* InAlP2 (P-4m2), interstitial H: r²SCAN with HSE06 band edges (1+/1−) CTL above the VBM 1.26 eV, (1+/1−) CTL below the CBM 1.01 eV
* Al(001) on LaScO3(100) (orthorhombic perovskite structure): r²SCAN+rVV10 interfacial separation 2.01 Å
* ZrSi2/O-terminated diamond (110) interface: r²SCAN with HSE06 band edges (remark: this method failed its lab check) electron Schottky barrier 3.63 eV, hole Schottky barrier 1.67 eV
* Li2AgAsSe2S2 (Fmm2): r2SCAN E_form -0.64 eV per atom
* Tl2VBrCl5 (Imm2): r²SCAN+U+rVV10 magnitude of m_s(V) with SOC 0.98 μB
* InAl3As2Sb2 (R3m), at 6 GPa: r2SCAN lowest zone-center optical phonon frequency (negative if imaginary) 38.34 1/cm
* Hg2Ge2AsP3 (C2, #5): HSE06 with spin–orbit coupling Seebeck coefficient S of the undoped material in its most conductive direction at room temperature -355 μV/K, Seebeck coefficient S of the undoped material in its most conductive direction at 600 K -260 μV/K, Seebeck coefficient S of the undoped material in its most conductive direction at 900 K -185 μV/K, Seebeck coefficient α without doping (second most conductive axis, T = 300 K) -651 μV/K, Seebeck coefficient α without doping (second most conductive axis, T = 600 K) -308 μV/K, Seebeck coefficient α without doping (second most conductive axis, T = 900 K) -198 μV/K
* EuGa4 (I4/mmm, #139): r2SCAN calculated band gap E_g 0.00 eV
* Sr2Cu4AuAs3 (P-4m2): r2SCAN ħω_p 3.57 eV, root-mean-square Fermi velocity 6.23 ×10⁵ m/s, interconnect figure of merit ρλ 27.5 ×10⁻¹⁶ Ω m², ħω_p,min 1.62 eV, ħω_p (max) 4.21 eV, ρλ along the most favorable axis 20.6 ×10⁻¹⁶ Ω m²
* TiCoNi2 (I4/mmm, #139): r2SCAN Re(ε) at 633 nm 8.6, imaginary part of the dielectric constant at a wavelength of 633 nm 35
* GdSc3(BO3)4 (R32, #155): HSE06 calculated lowest direct bandgap 6.72 eV
* NaPN2 (Fd-3m, #227): BLYP (remark: doubtful: it includes the strain energy of another functional's geometry) E_form -0.30 eV per atom
* wurtzite-stannite Li2CdGeS4, temperature: 300: r2SCAN highest principal lattice thermal conductivity (LTC) at room temperature from an r2SCAN phonon BTE calculation 6.10 W/(m K), isotopically pure average lattice thermal conductivity at room temperature (r2SCAN, BTE) 5.01 W/(m K), Γ_4ph/Γ_total of heat-carrying phonons at room temperature (r2SCAN, BTE) 10.0 %, Λ at κ_cum/κ_L = 0.5 (r2SCAN phonon BTE, 300 K) 110.7 nm, κ_lat along the a axis at room temperature from the phonon Boltzmann equation in r2SCAN 6.10 W/(m K), κ_L along b at room temperature (r2SCAN, phonon BTE) 3.58 W/(m K)
* Zr3Pd12Al (P4/mmm, #123): r2SCAN atomic volume 15.6 Å^3/atom
* MgZn3Ge4As8 (P1, #1): LDA (remark: doubtful: it includes the strain energy of another functional's geometry) E_form -0.13 eV per atom
* thallium selenoiodide (Tl6SeI4) (P4/mnc, #128): r²SCAN+rVV10 incompressibility 16 GPa
* LiAg (Fd-3m): r2SCAN electron-phonon coupling strength λ 0.340, average distance an electron travels between collisions at room temperature 13.17 nm
* amorphous Ge30As6Te64: r²SCAN+rVV10 (remark: a learned potential made the glass) electronic contribution to the dielectric constant 15.8, static relative permittivity 26.5
* Ba2InGa2Sb4 (C2/m, #12): r²SCAN+rVV10 barium 5d density of states at the Fermi energy per eV per barium atom 0.13, indium 5s density of states at the Fermi energy per eV per indium atom 0.11, indium 5p density of states at the Fermi energy per eV per indium atom 0.089, gallium 4s density of states at the Fermi energy per eV per gallium atom 0.099, gallium 4p density of states at the Fermi energy per eV per gallium atom 0.17, antimony 5s density of states at the Fermi energy per eV per antimony atom 0.020
* silver thioarsenate (Ag3AsS4) (P-43n, #218), electrons in the conduction band: HSE06 with spin–orbit coupling absolute Seebeck coefficient S(T = 900 K) at doping level N = 1e+18 cm⁻³ -462 μV/K, absolute Seebeck coefficient S(T = 900 K) at doping level N = 1e+19 cm⁻³ -270 μV/K, absolute Seebeck coefficient S(T = 900 K) at doping level N = 1e+20 cm⁻³ -126 μV/K
* CsTa14Si14N35 (P3, #143): r2SCAN modulus of elasticity in shear 41 GPa, E 104 GPa
* Rb2VF2Br4 (I4/mmm, #139), (1 0 0)-oriented surface, film thickness 11.2 Å: HSE06 maximum spin magnetic moment on a single atom 0.755 μB
* Hf3VCN3 (I4mm): PBEsol (remark: not the ground state) E_form -1.48 eV per atom
* Y3Pd2Ge4 (C2/m, #12): r2SCAN optical reflectivity R at 450 nm 46 %, optical reflectivity R at 550 nm 46 %, optical reflectivity R at 633 nm 48 %, optical reflectivity R at 650 nm 48 %